Calculated properties

## Fe3IrPt3Ni5 (Pmmm)
DFT-PBEsol results
unit cell volume (Z = 1): 147.6 Å³

## BaCa2Ga4 (Immm)
DFT-r2SCAN results
unit cell volume: 390.4 Å³
number of formula units Z: 2
volume per atom: 27.89 Å³

## PtNi3Si8 (Pm-3m)
DFT-HSE06 results
unit cell volume: 164.7 Å³
number of atoms in the cell: 12
volume per atom: 13.72 Å³

## Pu4ThH10 (I4/mmm)
DFT-r2SCAN results
unit cell volume (Z = 2): 386.1 Å³
volume per atom: 12.87 Å³

## Ti (Fm-3m)
LAK results
unit cell volume: 73.19 Å³
number of atoms in the cell: 4

## γ-copper pyrovanadate
r2SCAN+U results
unit cell volume: 268.4 Å³
number of formula units Z: 2

## vanadium(III) oxide (Cmc21)
DFT-PBE results
unit cell volume: 325.0 Å³
number of atoms in the cell: 20
volume per atom: 16.25 Å³

## SnZnSc2O6 (R3)
MACE-MPA-0 (machine-learned potential) results
unit cell volume (hexagonal axes, Z = 3): 360.4 Å³
volume per atom: 12.01 Å³

## In3PtSc4 (P4/mmm)
DFT-r2SCAN results
unit cell volume (8 atoms): 169.7 Å³

## Al3As2Sb (Imm2)
DFT-PBE results
unit cell volume (12 atoms): 307.2 Å³

## Pt3La4 (R-3c)
DFT-r2SCAN results
unit cell volume (hexagonal axes): 1171 Å³
number of atoms in the cell: 42
volume per atom: 27.89 Å³

## AgSeF6 (P312)
DFT-r2SCAN results
unit cell volume (8 atoms): 118.3 Å³